DFT results

Hᵢ in Mg₂HgSe₃ (space group Cc, monoclinic) (in the growth environment that most promotes this defect) was studied in r²SCAN+rVV10 with HSE06 band edges, where its formation energy with Fermi level at valence band top (charge +1) equals 0.13 eV and its formation energy with Fermi level at valence band top (charge -1) equals 3.62 eV.
S_O in O1-NiO₂ (space group P3̄m1, trigonal) (at the chemical potentials of the host's decomposition phases) was studied in r²SCAN+rVV10 with HSE06 band edges, where its formation energy with Fermi level at valence band top (charge 0) equals 7.42 eV.
Va_Li in Li₈N₂Se (space group I4₁md, tetragonal) (4a site (0, 0, 0.42), most favorable growth conditions for the defect) was studied in r²SCAN with HSE06 band edges (remark: further charges may be stable), where its formation energy with Fermi level at valence band top (charge 0) equals 1.12 eV and its formation energy with Fermi level at valence band top (charge -1) equals 1.94 eV.
Cuᵢ in Cs₃ZnH₅ (space group I4/mcm, tetragonal) (in the growth environment that most promotes this defect) was studied in r²SCAN with HSE06 band edges, where its formation energy with Fermi level at valence band top (charge +1) equals -0.46 eV, its formation energy with Fermi level at valence band top (charge 0) equals 2.40 eV and its formation energy with Fermi level at valence band top (charge -1) equals 5.60 eV.
Siᵢ in Cd₃SiO₅ (space group P4/nmm, tetragonal) (in the growth environment that most promotes this defect) was studied in r²SCAN with HSE06 band edges (remark: further charges may be stable), where its formation energy with Fermi level at valence band top (charge +1) equals 2.31 eV and its formation energy with Fermi level at valence band top (charge 0) equals 4.81 eV.
Nd_Cd in ordered Cd₀.₅Zn₀.₅Se (space group R3m, rhombohedral) (in the growth environment that most promotes this defect) was studied in r²SCAN+rVV10 with HSE06 band edges, where its formation energy with Fermi level at valence band top (charge +1) equals 0.23 eV and its formation energy with Fermi level at valence band top (charge 0) equals 1.94 eV.
Co_Zn in ZnInGeAs₃ (space group Cm, monoclinic) (in the growth environment that most promotes this defect) was studied in r²SCAN+rVV10 with HSE06 band edges, where its formation energy with Fermi level at valence band top (charge +1) equals 1.65 eV, its formation energy with Fermi level at valence band top (charge 0) equals 1.05 eV and its formation energy with Fermi level at valence band top (charge -1) equals 1.67 eV.
Within r²SCAN with HSE06 band edges, Gaᵢ in chalcopyrite CuGaSe₂ (in the growth environment that most promotes this defect) is found to have a formation energy with Fermi level at valence band top (charge +2) of 1.80 eV, a formation energy with Fermi level at valence band top (charge +1) of 1.98 eV, a formation energy with Fermi level at valence band top (charge 0) of 3.32 eV and a formation energy with Fermi level at valence band top (charge -1) of 4.76 eV.
Inᵢ in calcite-type InBO₃ (space group R3̄c, rhombohedral) (in the growth environment that most promotes this defect) was studied in r²SCAN with HSE06 band edges (remark: further charges may be stable), where its formation energy with Fermi level at valence band top (charge +3) equals -3.69 eV and its formation energy with Fermi level at valence band top (charge +1) equals 2.59 eV.
Within r²SCAN with HSE06 band edges, Al_Si in Cu₂CdSiSeS₃ (space group Cm, monoclinic) (in the growth environment that most promotes this defect) is found to have a formation energy with Fermi level at valence band top (charge 0) of 1.44 eV and a formation energy with Fermi level at valence band top (charge -1) of 1.56 eV.
Within r²SCAN with HSE06 band edges, Al_Si in 24R-SiC (space group R3m, rhombohedral) (3a site (0, 0, 0.71), most favorable growth conditions for the defect) (remark: further charges may be stable) is found to have a formation energy with Fermi level at valence band top (charge -1) of 2.21 eV.
Within r²SCAN+rVV10 with HSE06 band edges, N_Se in Y₂Se₃ (space group Fddd, orthorhombic) (32h site at (0.12, 0.37, 0.21), under the most favorable growth conditions for the defect) (remark: further charges may be stable) is found to have a formation energy with Fermi level at valence band top (charge +1) of 2.69 eV, a formation energy with Fermi level at valence band top (charge 0) of 2.54 eV and a formation energy with Fermi level at valence band top (charge -1) of 2.59 eV.
P on S's site in CaCu2S2 (space group P-3m1) (in the growth that favours it most) was studied in r²SCAN with HSE06 band edges, where its formation energy with Fermi level at valence band top (charge 0) equals 1.94 eV and its formation energy with Fermi level at valence band top (charge -1) equals 2.12 eV.
Within r²SCAN with HSE06 band edges, Co_Cu in β-BaCu₄S₃ (8f (0, 0.5, 0.13), growth conditions giving the lowest defect formation energy) (remark: The perfect crystal gains by a distortion that a defect or a carrier set off in another calculation, so it is probably unstable at 0 K, and these numbers are for the undistorted form) is found to have a formation energy with Fermi level at valence band top (charge +1) of 0.19 eV, a formation energy with Fermi level at valence band top (charge 0) of 0.66 eV and a formation energy with Fermi level at valence band top (charge -1) of 2.23 eV.
C_N in Zn₂GaPN₄ (space group I4̄, tetragonal) (at the chemical potentials of the host's decomposition phases) was studied in r²SCAN with HSE06 band edges, where its formation energy with Fermi level at valence band top (charge +3) equals 2.34 eV, its formation energy with Fermi level at valence band top (charge +2) equals 2.57 eV, its formation energy with Fermi level at valence band top (charge +1) equals 1.83 eV, its formation energy with Fermi level at valence band top (charge 0) equals 2.47 eV and its formation energy with Fermi level at valence band top (charge -1) equals 4.00 eV.
Within r²SCAN+rVV10 with HSE06 band edges, F_Te in MgCdZn₂Te₄ (space group I4̄2m, tetragonal) (in the growth environment that most promotes this defect) is found to have a formation energy with Fermi level at valence band top (charge +1) of 1.09 eV, a formation energy with Fermi level at valence band top (charge -1) of 3.94 eV, a formation energy with Fermi level at valence band top (charge -2) of 6.59 eV and a formation energy with Fermi level at valence band top (charge -3) of 8.94 eV.
Within r²SCAN with HSE06 band edges, N_Ge in LiCa₇Ge₃H₃ (space group Pnma, orthorhombic) (4c site (0.39, 0.25, 0.42), most favorable growth conditions for this defect) is found to have a formation energy with Fermi level at valence band top (charge +1) of 0.48 eV, a formation energy with Fermi level at valence band top (charge 0) of 1.52 eV and a formation energy with Fermi level at valence band top (charge -1) of 2.98 eV.
Li_Ca in anorthite (CaAl₂Si₂O₈) (space group P1̄, triclinic) (2i site at (0.19, 0.08, 0.08), under the growth conditions most favorable for the defect) was studied in r²SCAN with HSE06 band edges (remark: further charges may be stable), where its formation energy with Fermi level at valence band top (charge 0) equals 1.96 eV and its formation energy with Fermi level at valence band top (charge -1) equals 3.81 eV.
Within r²SCAN with HSE06 band edges, Va_Ga in La₂GaN₃ (space group C2/c, monoclinic) (at the chemical potentials of the host's decomposition phases) (remark: further charges may be stable) is found to have a formation energy with Fermi level at valence band top (charge +3) of 0.55 eV, a formation energy with Fermi level at valence band top (charge +2) of 1.81 eV, a formation energy with Fermi level at valence band top (charge +1) of 2.94 eV, a formation energy with Fermi level at valence band top (charge 0) of 4.34 eV, a formation energy with Fermi level at valence band top (charge -1) of 5.79 eV and a formation energy with Fermi level at valence band top (charge -2) of 6.78 eV.
Si_Ga in ordered Ga₀.₅Al₀.₅P (space group R3m, rhombohedral) (in the growth environment that most promotes this defect) was studied in r²SCAN with HSE06 band edges, where its formation energy with Fermi level at valence band top (charge +1) equals -1.07 eV, its formation energy with Fermi level at valence band top (charge 0) equals 1.14 eV and its formation energy with Fermi level at valence band top (charge -1) equals 3.69 eV.
N on O's site in Ba3Sn2O7 (space group I4/mmm) (site 8g at 0 0.5 0.1, in the growth that favours it most) was studied in r²SCAN with HSE06 band edges, where its formation energy with Fermi level at valence band top (charge +1) equals 1.66 eV, its formation energy with Fermi level at valence band top (charge 0) equals 2.90 eV and its formation energy with Fermi level at valence band top (charge -1) equals 5.23 eV.
Va_Ge in Y₃CuGeS₇ (space group P6₃, hexagonal) (in the growth environment that most promotes this defect) was studied in r²SCAN with HSE06 band edges (remark: further charges may be stable), where its formation energy with Fermi level at valence band top (charge +2) equals 0.50 eV, its formation energy with Fermi level at valence band top (charge +1) equals 1.53 eV, its formation energy with Fermi level at valence band top (charge 0) equals 2.67 eV, its formation energy with Fermi level at valence band top (charge -2) equals 5.13 eV and its formation energy with Fermi level at valence band top (charge -4) equals 8.47 eV.
Va_Bi in SrBi₂O₆ (space group P3̄1m, trigonal) (at the chemical potentials of the host's decomposition phases) was studied in r²SCAN with HSE06 band edges, where its formation energy with Fermi level at valence band top (charge +3) equals -0.71 eV, its formation energy with Fermi level at valence band top (charge +2) equals 0.32 eV, its formation energy with Fermi level at valence band top (charge 0) equals 4.32 eV, its formation energy with Fermi level at valence band top (charge -1) equals 7.31 eV and its formation energy with Fermi level at valence band top (charge -2) equals 10.50 eV.
Within r²SCAN with HSE06 band edges, C_O in low-temperature monoclinic BaBiO₃ (space group P2₁/c, monoclinic) (4e site at (0.21, 0.73, 0.46), most favorable growth conditions for the defect) (remark: further charges may be stable) is found to have a formation energy with Fermi level at valence band top (charge 0) of 7.21 eV and a formation energy with Fermi level at valence band top (charge -2) of 8.95 eV.
Hᵢ in cubic Mg₃As₂ (space group Ia3̄, cubic) (in the growth environment that most promotes this defect) was studied in r²SCAN with HSE06 band edges, where its formation energy with Fermi level at valence band top (charge +1) equals 0.48 eV and its formation energy with Fermi level at valence band top (charge -1) equals 2.69 eV.
Interstitial H in AlN (space group P42/mnm) (in the growth that favours it most) was studied in r²SCAN with HSE06 band edges, where its formation energy with Fermi level at valence band top (charge +1) equals -0.45 eV, its formation energy with Fermi level at valence band top (charge 0) equals 3.55 eV and its formation energy with Fermi level at valence band top (charge -1) equals 6.36 eV.
Tb_Mg in β-MgMoO₄ (space group C2/m, monoclinic) (4i site at (0.2, 0, 0.36), under the growth conditions most favorable for the defect) was studied in r²SCAN with HSE06 band edges (remark: further charges may be stable), where its formation energy with Fermi level at valence band top (charge +1) equals -2.44 eV and its formation energy with Fermi level at valence band top (charge 0) equals 1.12 eV.
Oᵢ in B-type Sc₂O₃ (space group C2/m, monoclinic) (in the growth environment that most promotes this defect) was studied in r²SCAN with HSE06 band edges, where its formation energy with Fermi level at valence band top (charge +2) equals 1.11 eV, its formation energy with Fermi level at valence band top (charge +1) equals 1.89 eV, its formation energy with Fermi level at valence band top (charge 0) equals 2.74 eV, its formation energy with Fermi level at valence band top (charge -1) equals 5.47 eV and its formation energy with Fermi level at valence band top (charge -2) equals 7.22 eV.
Within r²SCAN+rVV10 with HSE06 band edges, O_Sb in ZnSnSbAs (space group Cc, monoclinic) (in the growth environment that most promotes this defect) is found to have a formation energy with Fermi level at valence band top (charge +1) of 2.08 eV, a formation energy with Fermi level at valence band top (charge 0) of 2.32 eV, a formation energy with Fermi level at valence band top (charge -1) of 2.35 eV, a formation energy with Fermi level at valence band top (charge -2) of 3.14 eV and a formation energy with Fermi level at valence band top (charge -3) of 3.97 eV.
Va_Ga in Ga₇BN₈ (space group Cm, monoclinic) (Wyckoff site 4b, x = 0.34, y = 0.24, z = 0.17, growth conditions minimizing the defect formation energy) was studied in r²SCAN with HSE06 band edges (remark: further charges may be stable), where its formation energy with Fermi level at valence band top (charge -3) equals 12.02 eV.
Within r²SCAN with HSE06 band edges, Niᵢ in polar orthorhombic ZrO₂ (in the growth environment that most promotes this defect) (remark: further charges may be stable) is found to have a formation energy with Fermi level at valence band top (charge -2) of 12.87 eV.
F_S in CuAlTeS (space group Cc, monoclinic) (in the growth environment that most promotes this defect) was studied in r²SCAN with HSE06 band edges, where its formation energy with Fermi level at valence band top (charge +1) equals 1.04 eV, its formation energy with Fermi level at valence band top (charge 0) equals 2.67 eV and its formation energy with Fermi level at valence band top (charge -1) equals 3.84 eV.